Compound & Space group & Functional & Result \\
\hline
Co$_{3}$Ni & Pmm2 & r2SCAN meta-GGA & imaginary dielectric function ε$_{2}$ (interband only) at 0.5 eV 35; imaginary dielectric function ε$_{2}$ (interband only) at 0.75 eV 31; imaginary dielectric function ε$_{2}$ (interband only) at 1 eV 29; imaginary dielectric function ε$_{2}$ (interband only) at 1.25 eV 35; imaginary dielectric function ε$_{2}$ (interband only) at 1.5 eV 39; imaginary dielectric function ε$_{2}$ (interband only) at 2 eV 34 \\
Mg$_{3}$Au$_{4}$Zn$_{7}$ & C2/m & r2SCAN meta-GGA & imaginary dielectric function ε$_{2}$ (interband only) at 3 eV 11; imaginary dielectric function ε$_{2}$ (interband only) at 5 eV 3.4 \\
Ti$_{4}$NbSiSb$_{2}$ & I4/mcm & r2SCAN meta-GGA & imaginary dielectric function ε$_{2}$ (interband only) at 3 eV 14; imaginary dielectric function ε$_{2}$ (interband only) at 5 eV 10 \\
BiCoPtO6 & P-31c & r²SCAN+U & imaginary dielectric function ε$_{2}$ (interband only) at 3 eV 4.1; imaginary dielectric function ε$_{2}$ (interband only) at 5 eV 7.3 \\
BaCdSb$_{2}$ & I4/mmm & r²SCAN+rVV10 & imaginary dielectric function ε$_{2}$ (interband only) at 0.5 eV 7.3; imaginary dielectric function ε$_{2}$ (interband only) at 0.75 eV 9.9; imaginary dielectric function ε$_{2}$ (interband only) at 1 eV 4.6; imaginary dielectric function ε$_{2}$ (interband only) at 1.25 eV 3.3; imaginary dielectric function ε$_{2}$ (interband only) at 1.5 eV 3.1; imaginary dielectric function ε$_{2}$ (interband only) at 2 eV 4.8 \\
LaMgZnGe$_{2}$ & I-4m2 & r2SCAN meta-GGA & imaginary dielectric function ε$_{2}$ (interband only) at 3 eV 16; imaginary dielectric function ε$_{2}$ (interband only) at 5 eV 9.5 \\
MgInGa$_{2}$ & Cmcm & r2SCAN meta-GGA & imaginary dielectric function ε$_{2}$ (interband only) at 3 eV 12; imaginary dielectric function ε$_{2}$ (interband only) at 5 eV 2.3 \\
Sc2Ni5AlB2 & P4/mbm & r2SCAN meta-GGA & imaginary dielectric function ε$_{2}$ (interband only) at 0.5 eV 79; imaginary dielectric function ε$_{2}$ (interband only) at 0.75 eV 36; imaginary dielectric function ε$_{2}$ (interband only) at 1 eV 24; imaginary dielectric function ε$_{2}$ (interband only) at 1.25 eV 16; imaginary dielectric function ε$_{2}$ (interband only) at 1.5 eV 14; imaginary dielectric function ε$_{2}$ (interband only) at 2 eV 11 \\
BaPd$_{2}$In & P6$_{3}$/mmc & r2SCAN meta-GGA & imaginary dielectric function ε$_{2}$ (interband only) at 3 eV 6.1; imaginary dielectric function ε$_{2}$ (interband only) at 5 eV 4.1 \\
GaOsO$_{4}$ & I4$_{1}$md & r2SCAN meta-GGA & imaginary dielectric function ε$_{2}$ (interband only) at 0.5 eV 0.95; imaginary dielectric function ε$_{2}$ (interband only) at 0.75 eV 0.70; imaginary dielectric function ε$_{2}$ (interband only) at 1 eV 1.5; imaginary dielectric function ε$_{2}$ (interband only) at 1.25 eV 4.0; imaginary dielectric function ε$_{2}$ (interband only) at 1.5 eV 6.7; imaginary dielectric function ε$_{2}$ (interband only) at 2 eV 12 \\
SrY$_{3}$S$_{4}$ & Cmmm & r2SCAN meta-GGA & imaginary dielectric function ε$_{2}$ (interband only) at 0.5 eV 35; imaginary dielectric function ε$_{2}$ (interband only) at 0.75 eV 10; imaginary dielectric function ε$_{2}$ (interband only) at 1 eV 3.8; imaginary dielectric function ε$_{2}$ (interband only) at 1.25 eV 1.9; imaginary dielectric function ε$_{2}$ (interband only) at 1.5 eV 1.3; imaginary dielectric function ε$_{2}$ (interband only) at 2 eV 1.0 \\
MgPt$_{6}$Zn & P4/mmm & r2SCAN meta-GGA & imaginary dielectric function ε$_{2}$ (interband only) at 3 eV 12; imaginary dielectric function ε$_{2}$ (interband only) at 5 eV 4.6 \\
Mg2Rh5PtB2 & P4/mbm & r2SCAN meta-GGA & imaginary dielectric function ε$_{2}$ (interband only) at 3 eV 12; imaginary dielectric function ε$_{2}$ (interband only) at 5 eV 6.5 \\
Y$_{3}$Mg$_{3}$IrCuAg & P-6 & r2SCAN meta-GGA & imaginary dielectric function ε$_{2}$ (interband only) at 3 eV 9.7; imaginary dielectric function ε$_{2}$ (interband only) at 5 eV 4.8 \\
CaLaRhPd & Amm2 & r2SCAN meta-GGA & imaginary dielectric function ε$_{2}$ (interband only) at 0.5 eV 44; imaginary dielectric function ε$_{2}$ (interband only) at 0.75 eV 47; imaginary dielectric function ε$_{2}$ (interband only) at 1 eV 42; imaginary dielectric function ε$_{2}$ (interband only) at 1.25 eV 34; imaginary dielectric function ε$_{2}$ (interband only) at 1.5 eV 21; imaginary dielectric function ε$_{2}$ (interband only) at 2 eV 18 \\
BaRhCu & P-6m2 & r2SCAN meta-GGA & imaginary dielectric function ε$_{2}$ (interband only) at 3 eV 13; imaginary dielectric function ε$_{2}$ (interband only) at 5 eV 4.4 \\
Au$_{2}$CuAl & Cm & r2SCAN meta-GGA & imaginary dielectric function ε$_{2}$ (interband only) at 0.5 eV 31; imaginary dielectric function ε$_{2}$ (interband only) at 0.75 eV 27; imaginary dielectric function ε$_{2}$ (interband only) at 1 eV 25; imaginary dielectric function ε$_{2}$ (interband only) at 1.25 eV 24; imaginary dielectric function ε$_{2}$ (interband only) at 1.5 eV 24; imaginary dielectric function ε$_{2}$ (interband only) at 2 eV 13 \\
V5W4Zn & P4/mmm & r2SCAN meta-GGA & imaginary dielectric function ε$_{2}$ (interband only) at 3 eV 21; imaginary dielectric function ε$_{2}$ (interband only) at 5 eV 18 \\
MgZrIr$_{2}$ & Fm-3m & r2SCAN meta-GGA & imaginary dielectric function ε$_{2}$ (interband only) at 0.5 eV 87; imaginary dielectric function ε$_{2}$ (interband only) at 0.75 eV 76; imaginary dielectric function ε$_{2}$ (interband only) at 1 eV 65; imaginary dielectric function ε$_{2}$ (interband only) at 1.25 eV 54; imaginary dielectric function ε$_{2}$ (interband only) at 1.5 eV 36; imaginary dielectric function ε$_{2}$ (interband only) at 2 eV 11 \\
La$_{4}$Ag$_{3}$In & R-3m & r2SCAN meta-GGA & imaginary dielectric function ε$_{2}$ (interband only) at 3 eV 8.6; imaginary dielectric function ε$_{2}$ (interband only) at 5 eV 6.2 \\
Ti$_{4}$InAlN$_{2}$ & P-6m2 & r2SCAN meta-GGA & imaginary dielectric function ε$_{2}$ (interband only) at 0.5 eV 34; imaginary dielectric function ε$_{2}$ (interband only) at 0.75 eV 30; imaginary dielectric function ε$_{2}$ (interband only) at 1 eV 32; imaginary dielectric function ε$_{2}$ (interband only) at 1.25 eV 26; imaginary dielectric function ε$_{2}$ (interband only) at 1.5 eV 20; imaginary dielectric function ε$_{2}$ (interband only) at 2 eV 20 \\
LaMg6Sn2 & P4/mmm & r2SCAN meta-GGA & imaginary dielectric function ε$_{2}$ (interband only) at 0.5 eV 76; imaginary dielectric function ε$_{2}$ (interband only) at 0.75 eV 65; imaginary dielectric function ε$_{2}$ (interband only) at 1 eV 48; imaginary dielectric function ε$_{2}$ (interband only) at 1.25 eV 36; imaginary dielectric function ε$_{2}$ (interband only) at 1.5 eV 36; imaginary dielectric function ε$_{2}$ (interband only) at 2 eV 24 \\
Ag6Ga2Al3 & R-3m & r2SCAN meta-GGA & imaginary dielectric function ε$_{2}$ (interband only) at 3 eV 7.5; imaginary dielectric function ε$_{2}$ (interband only) at 5 eV 4.1 \\
La$_{4}$Se$_{3}$S & Cmmm & r²SCAN+rVV10 & imaginary dielectric function ε$_{2}$ (interband only) at 0.5 eV 70; imaginary dielectric function ε$_{2}$ (interband only) at 0.75 eV 20; imaginary dielectric function ε$_{2}$ (interband only) at 1 eV 8.0; imaginary dielectric function ε$_{2}$ (interband only) at 1.25 eV 3.8; imaginary dielectric function ε$_{2}$ (interband only) at 1.5 eV 2.9; imaginary dielectric function ε$_{2}$ (interband only) at 2 eV 2.0 \\